compound, space group, system, method, result
monoclinic Mg2I3Br, C2/m, -, r2SCAN+rVV10, 5p-projected electron count per I site in the occupied bands 5.6; I 5p-band center vs. VBM (occupied states) -1.54 eV; 4p-projected electron count per Br site in the occupied bands 5.7; Br 4p-band center vs. VBM (occupied states) -2.40 eV
RhAs2, P21/c, -, r2SCAN meta-GGA, band gap pressure coefficient 3.4 meV/GPa; calculated volume deformation potential of the band gap a_V -0.50 eV; calculated derivative of the smallest direct gap with respect to ln V -0.10 eV; bulk modulus under hydrostatic loading 146 GPa
orthorhombic La-Pt-Zn compound LaPt4Zn, Cmmm, "Mg incorporated on the Zn sublattice, 1 in 6", DFT (PBEsol), DOS near E_F (about ±0.4 eV) 0.425 states/eV per atom
hexagonal Na-Mg-Cd compound NaMgCd6, P-6m2, -, r2SCAN meta-GGA, formation energy from the elements -0.08 eV per atom
tetragonal Sr-Mg-Rh-Ga compound SrMg2RhGa, P4/mmm, -, r2SCAN meta-GGA, real part of the dielectric constant at a wavelength of 633 nm 6.8; dielectric loss factor ε″ at 633 nm wavelength 10
La4O4Se3 (100) [Amm2]/CsO (011) [Immm] junction, -, -, r2SCAN+rVV10, ideal work of separation 0.35 J/m2; minimum distance across the interface d_min 2.22 Å; dipole potential step across the interface 1.78 eV
α-Hf, -, +1% biaxial strain in the (10-10) plane, PET-MAD-S 1.6 (machine-learned potential), lowest zone-center optical phonon frequency (negative if imaginary) 78.59 cm-1
tetragonal SrCaZn2Cl8 (strontium calcium zinc chloride), I-4, -, PET-MAD-S 1.6 (machine-learned potential), average volume per atom 24.4 A^3/atom
trigonal KCaMoF6 (potassium calcium molybdenum fluoride), P-31c, -, r2SCAN+U, average volume per atom 17.6 A^3/atom
monoclinic Sc3SiTe2, C2/m, -, r2SCAN meta-GGA, Sc–Si nearest-neighbor distance 2.70 Å; Sc–Te nearest-neighbor distance 2.88 Å
CoFeCrO4, Imma, -, r2SCAN+U, rms vibrational amplitude of cobalt along a single axis at T = 0 K 0.039 Å; rms vibrational amplitude of iron along a single axis at T = 0 K 0.038 Å; rms vibrational amplitude of chromium along a single axis at T = 0 K 0.036 Å; rms vibrational amplitude of oxygen along a single axis at T = 0 K 0.052 Å
triclinic Dy2Zn(SO4)2(TeO3)2, P-1, -, r2SCAN meta-GGA, average atomic basin volume of dysprosium from Bader analysis 13.2 Å3; average atomic basin volume of zinc from Bader analysis 8.4 Å3; average atomic basin volume of tellurium from Bader analysis 19.0 Å3; average atomic basin volume of sulfur from Bader analysis 3.5 Å3; average atomic basin volume of oxygen from Bader analysis 14.6 Å3